{"compound": "BaAgGa", "space_group": "P213", "method": "DFT-r2SCAN", "remark": "metallic, and in good metals electrons carry most of the heat", "K/G": 3.14, "speed of sound (longitudinal) [km/s]": 3.16, "transverse wave speed c_T [km/s]": 1.50, "v_m [km/s]": 1.68, "T_Debye [K]": 163, "minimal lattice thermal conductivity (k_min) [W m⁻¹ K⁻¹]": 0.36}
{"compound": "YAg4Zn2", "space_group": "I4/mmm", "method": "DFT-r2SCAN", "remark": "metallic, and in good metals electrons carry most of the heat", "K/G": 4.35, "speed of sound (longitudinal) [km/s]": 3.82, "transverse wave speed c_T [km/s]": 1.60, "v_m [km/s]": 1.81, "T_Debye [K]": 206, "minimal lattice thermal conductivity (k_min) [W m⁻¹ K⁻¹]": 0.57}
{"compound": "rubidium aluminum oxide (Rb3AlO3)", "space_group": "#12", "method": "DFT-r2SCAN", "K/G": 3.04, "speed of sound (longitudinal) [km/s]": 3.85, "transverse wave speed c_T [km/s]": 1.84, "v_m [km/s]": 2.07, "T_Debye [K]": 229, "minimal lattice thermal conductivity (k_min) [W m⁻¹ K⁻¹]": 0.58}
{"compound": "C14 LuTc2", "method": "DFT-r2SCAN", "remark": "metallic, and in good metals electrons carry most of the heat", "K/G": 7.28, "speed of sound (longitudinal) [km/s]": 4.39, "transverse wave speed c_T [km/s]": 1.50, "v_m [km/s]": 1.70, "T_Debye [K]": 195, "minimal lattice thermal conductivity (k_min) [W m⁻¹ K⁻¹]": 0.61}
{"compound": "Ca2Au4Ga3Sn", "space_group": "P-4m2", "method": "DFT-r2SCAN", "remark": "metallic, and in good metals electrons carry most of the heat", "K/G": 4.30, "speed of sound (longitudinal) [km/s]": 3.33, "transverse wave speed c_T [km/s]": 1.40, "v_m [km/s]": 1.59, "T_Debye [K]": 171, "minimal lattice thermal conductivity (k_min) [W m⁻¹ K⁻¹]": 0.45}
{"compound": "rubidium thorium selenide (RbTh2Se6)", "space_group": "#71", "method": "r2SCAN+rVV10", "remark": "metallic, and in good metals electrons carry most of the heat", "K/G": 1.78, "speed of sound (longitudinal) [km/s]": 3.45, "transverse wave speed c_T [km/s]": 1.96, "v_m [km/s]": 2.18, "T_Debye [K]": 210, "minimal lattice thermal conductivity (k_min) [W m⁻¹ K⁻¹]": 0.43}
{"compound": "zirconium lead germanide (Zr5Pb3Ge)", "space_group": "#193", "method": "DFT-r2SCAN", "remark": "metallic, and in good metals electrons carry most of the heat", "K/G": 1.57, "speed of sound (longitudinal) [km/s]": 4.60, "transverse wave speed c_T [km/s]": 2.70, "v_m [km/s]": 2.99, "T_Debye [K]": 317, "minimal lattice thermal conductivity (k_min) [W m⁻¹ K⁻¹]": 0.70}
{"compound": "Ca2Pd6Ge", "space_group": "R-3m", "method": "DFT-r2SCAN", "remark": "metallic, and in good metals electrons carry most of the heat", "K/G": 3.40, "speed of sound (longitudinal) [km/s]": 4.45, "transverse wave speed c_T [km/s]": 2.05, "v_m [km/s]": 2.31, "T_Debye [K]": 262, "minimal lattice thermal conductivity (k_min) [W m⁻¹ K⁻¹]": 0.69}
{"compound": "HfRuIrZn", "space_group": "Pmmm", "method": "DFT-r2SCAN", "remark": "metallic, and in good metals electrons carry most of the heat", "K/G": 2.74, "speed of sound (longitudinal) [km/s]": 4.67, "transverse wave speed c_T [km/s]": 2.31, "v_m [km/s]": 2.60, "T_Debye [K]": 312, "minimal lattice thermal conductivity (k_min) [W m⁻¹ K⁻¹]": 0.84}
{"compound": "Sr2Ir3AuGa4", "space_group": "P-4m2", "method": "DFT-r2SCAN", "remark": "metallic, and in good metals electrons carry most of the heat", "K/G": 4.19, "speed of sound (longitudinal) [km/s]": 3.74, "transverse wave speed c_T [km/s]": 1.59, "v_m [km/s]": 1.80, "T_Debye [K]": 199, "minimal lattice thermal conductivity (k_min) [W m⁻¹ K⁻¹]": 0.53}
{"compound": "intermetallic CrNiIr", "space_group": "#11", "method": "DFT-r2SCAN", "remark": "metallic, and in good metals electrons carry most of the heat", "K/G": 1.92, "speed of sound (longitudinal) [km/s]": 5.23, "transverse wave speed c_T [km/s]": 2.90, "v_m [km/s]": 3.23, "T_Debye [K]": 416, "minimal lattice thermal conductivity (k_min) [W m⁻¹ K⁻¹]": 1.1}
{"compound": "tin bismuth arsenide (SnBiAs2)", "space_group": "#166", "method": "r2SCAN+rVV10", "remark": "metallic, and in good metals electrons carry most of the heat", "K/G": 2.01, "speed of sound (longitudinal) [km/s]": 3.90, "transverse wave speed c_T [km/s]": 2.13, "v_m [km/s]": 2.38, "T_Debye [K]": 242, "minimal lattice thermal conductivity (k_min) [W m⁻¹ K⁻¹]": 0.53}
{"compound": "Sr5Si2N6", "space_group": "#15", "method": "DFT-r2SCAN", "K/G": 2.15, "speed of sound (longitudinal) [km/s]": 5.71, "transverse wave speed c_T [km/s]": 3.06, "v_m [km/s]": 3.42, "T_Debye [K]": 399, "minimal lattice thermal conductivity (k_min) [W m⁻¹ K⁻¹]": 1.0}
{"compound": "barium palladium antimonide (BaPdSb)", "space_group": "#187", "method": "r2SCAN+rVV10", "remark": "metallic, and in good metals electrons carry most of the heat", "K/G": 2.67, "speed of sound (longitudinal) [km/s]": 3.58, "transverse wave speed c_T [km/s]": 1.79, "v_m [km/s]": 2.01, "T_Debye [K]": 193, "minimal lattice thermal conductivity (k_min) [W m⁻¹ K⁻¹]": 0.42}
{"compound": "AgSiF5", "space_group": "#15", "method": "DFT-r2SCAN", "K/G": 3.93, "speed of sound (longitudinal) [km/s]": 3.79, "transverse wave speed c_T [km/s]": 1.65, "v_m [km/s]": 1.87, "T_Debye [K]": 231, "minimal lattice thermal conductivity (k_min) [W m⁻¹ K⁻¹]": 0.68}
{"compound": "CsK2Cu3As2", "space_group": "R-3m", "method": "r2SCAN+rVV10", "K/G": 1.83, "speed of sound (longitudinal) [km/s]": 3.32, "transverse wave speed c_T [km/s]": 1.87, "v_m [km/s]": 2.08, "T_Debye [K]": 211, "minimal lattice thermal conductivity (k_min) [W m⁻¹ K⁻¹]": 0.46}
{"compound": "intermetallic SrAgIn6", "space_group": "#123", "method": "DFT-r2SCAN", "remark": "metallic, and in good metals electrons carry most of the heat", "K/G": 3.39, "speed of sound (longitudinal) [km/s]": 3.07, "transverse wave speed c_T [km/s]": 1.41, "v_m [km/s]": 1.59, "T_Debye [K]": 158, "minimal lattice thermal conductivity (k_min) [W m⁻¹ K⁻¹]": 0.36}
{"compound": "C7H17EuO11", "space_group": "P-1", "method": "r2SCAN+rVV10", "K/G": 2.15, "speed of sound (longitudinal) [km/s]": 4.69, "transverse wave speed c_T [km/s]": 2.51, "v_m [km/s]": 2.81, "T_Debye [K]": 408, "minimal lattice thermal conductivity (k_min) [W m⁻¹ K⁻¹]": 1.3}
{"compound": "BiSc2TeO8", "space_group": "#65", "method": "DFT-r2SCAN", "remark": "metallic, and in good metals electrons carry most of the heat", "K/G": 2.09, "speed of sound (longitudinal) [km/s]": 6.80, "transverse wave speed c_T [km/s]": 3.68, "v_m [km/s]": 4.10, "T_Debye [K]": 525, "minimal lattice thermal conductivity (k_min) [W m⁻¹ K⁻¹]": 1.5}
{"compound": "silver vanadium sulfide (Ag3V4S8)", "space_group": "#8", "method": "DFT-r2SCAN", "K/G": 2.50, "speed of sound (longitudinal) [km/s]": 4.86, "transverse wave speed c_T [km/s]": 2.49, "v_m [km/s]": 2.78, "T_Debye [K]": 312, "minimal lattice thermal conductivity (k_min) [W m⁻¹ K⁻¹]": 0.78}
{"compound": "YIrGa", "space_group": "Pnma", "method": "DFT-r2SCAN", "remark": "metallic, and in good metals electrons carry most of the heat", "K/G": 3.86, "speed of sound (longitudinal) [km/s]": 4.18, "transverse wave speed c_T [km/s]": 1.84, "v_m [km/s]": 2.07, "T_Debye [K]": 232, "minimal lattice thermal conductivity (k_min) [W m⁻¹ K⁻¹]": 0.62}
{"compound": "Ti2Mn2CoIrSi2", "space_group": "#115", "method": "DFT-r2SCAN", "K/G": 1.70, "speed of sound (longitudinal) [km/s]": 7.09, "transverse wave speed c_T [km/s]": 4.07, "v_m [km/s]": 4.52, "T_Debye [K]": 586, "minimal lattice thermal conductivity (k_min) [W m⁻¹ K⁻¹]": 1.6}
{"compound": "lanthanum scandium hafnium arsenide (La2ScHfAs4)", "space_group": "#10", "method": "DFT-r2SCAN", "remark": "metallic, and in good metals electrons carry most of the heat", "K/G": 1.62, "speed of sound (longitudinal) [km/s]": 4.87, "transverse wave speed c_T [km/s]": 2.83, "v_m [km/s]": 3.14, "T_Debye [K]": 322, "minimal lattice thermal conductivity (k_min) [W m⁻¹ K⁻¹]": 0.70}
{"compound": "SrLa3MgAlO8", "space_group": "#38", "method": "DFT-r2SCAN", "K/G": 1.71, "speed of sound (longitudinal) [km/s]": 6.65, "transverse wave speed c_T [km/s]": 3.81, "v_m [km/s]": 4.23, "T_Debye [K]": 534, "minimal lattice thermal conductivity (k_min) [W m⁻¹ K⁻¹]": 1.4}